r2SCAN+rVV10 run on La12Co5Ni (C2/m) finished: shortest La–Co distance = 2.73 Å, shortest La–Ni distance = 2.81 Å
r2SCAN+rVV10 run on Rb2TlRhCl6 (Fm-3m) finished: shortest Rh–Cl distance = 2.35 Å, shortest Tl–Cl distance = 2.89 Å, shortest Rb–Cl distance = 3.71 Å
r2SCAN+U run on CsCuBrF2 (Cmcm) finished: shortest Cu–F distance = 1.81 Å, shortest Cu–Br distance = 2.83 Å, shortest Cs–F distance = 2.97 Å
r2SCAN+rVV10 run on NpOBr4 (I4/m) finished: shortest Np–O distance = 2.03 Å, shortest Np–Br distance = 2.62 Å
r2SCAN run on Pr2Cr3Co14 (R-3m) finished: shortest Co–Co distance = 2.27 Å, shortest Cr–Co distance = 2.42 Å, shortest Pr–Co distance = 3.05 Å
r2SCAN+U run on Sr2CoMoO6 (P-1) finished: shortest Mo–O distance = 1.91 Å, shortest Co–O distance = 2.07 Å, shortest Sr–O distance = 2.53 Å
r2SCAN run on Fr3Y(AsO4)2 (P-3m1) finished: shortest As–O distance = 1.67 Å, shortest Y–O distance = 2.26 Å, shortest Fr–O distance = 2.99 Å
r2SCAN run on DyRuAsO (P4/nmm) finished: shortest Dy–O distance = 2.26 Å, shortest Ru–As distance = 2.41 Å
r2SCAN+rVV10 run on HfGeSe6 (C2/m) finished: shortest Se–Se distance = 2.40 Å, shortest Ge–Se distance = 2.49 Å, shortest Hf–Se distance = 2.68 Å
r2SCAN run on Cu6Zn8Ge (R-3) finished: shortest Cu–Ge distance = 2.43 Å, shortest Cu–Zn distance = 2.44 Å
r2SCAN run on Cs2K2Au2O (C2/m) finished: shortest K–O distance = 2.54 Å, shortest Cs–O distance = 2.94 Å, shortest K–Au distance = 3.26 Å
r2SCAN run on PdPtCuIn (Pmmm) finished: shortest Pd–In distance = 2.74 Å, shortest Pt–Cu distance = 2.74 Å
r2SCAN run on BaAgInGa2 (Imm2) finished: shortest Ag–Ga distance = 2.67 Å, shortest Ag–In distance = 2.79 Å, shortest Ba–Ga distance = 3.49 Å
r2SCAN+U run on Rb2CoF6 (Fm-3m) finished: shortest Co–F distance = 1.79 Å, shortest Rb–F distance = 2.99 Å
r2SCAN run on MgHfCo2 (Fm-3m) finished: shortest Hf–Co distance = 2.67 Å, shortest Mg–Co distance = 2.67 Å
r2SCAN+U run on Cu4MgGa2Al2O4(AsO4)4 (P1) finished: shortest As–O distance = 1.67 Å, shortest Al–O distance = 1.73 Å, shortest Ga–O distance = 1.79 Å, shortest Cu–O distance = 1.91 Å, shortest Mg–O distance = 2.01 Å
r2SCAN run on MgCrRh6 (P4/mmm) finished: shortest Cr–Rh distance = 2.65 Å, shortest Rh–Rh distance = 2.65 Å, shortest Mg–Rh distance = 2.69 Å
r2SCAN+rVV10 run on SrAu2SnSe4 (I222) finished: shortest Au–Se distance = 2.44 Å, shortest Sn–Se distance = 2.56 Å, shortest Sr–Se distance = 3.18 Å
r2SCAN run on Mn3Bi2Se2 (C2/m) finished: shortest Mn–Se distance = 2.46 Å, shortest Mn–Bi distance = 2.95 Å
r2SCAN+rVV10 run on C32H26F10N2O4 (P-1) finished: shortest H–O distance = 1.00 Å, shortest H–N distance = 1.02 Å, shortest C–H distance = 1.08 Å, shortest C–O distance = 1.24 Å, shortest C–F distance = 1.33 Å, shortest C–C distance = 1.38 Å
r2SCAN run on FeRh15Ir4 (P4/mmm) finished: shortest Fe–Rh distance = 2.68 Å, shortest Rh–Rh distance = 2.68 Å, shortest Rh–Ir distance = 2.69 Å
r2SCAN run on ScCu5Zn7 (Imm2) finished: shortest Cu–Cu distance = 2.43 Å, shortest Cu–Zn distance = 2.46 Å, shortest Sc–Zn distance = 2.88 Å
r2SCAN+rVV10 run on CuAlIBr3 (P1) finished: shortest Al–Br distance = 2.32 Å, shortest Cu–Br distance = 2.46 Å, shortest Al–I distance = 2.54 Å
r2SCAN run on La2Zn12Al5 (R-3m) finished: shortest Zn–Zn distance = 2.58 Å, shortest Zn–Al distance = 2.62 Å, shortest Al–Al distance = 2.65 Å, shortest La–Al distance = 3.17 Å